First-principles data

- GaPt2SiZn4 (P-6m2, #187): PBEsol cell volume V 121.1 Å³, number of atoms in the cell 8
- CsLaS2 (R-3m, #166): r2SCAN+rVV10 cell volume V (hexagonal axes, Z = 3) 387.8 Å³, volume per atom 32.32 Å³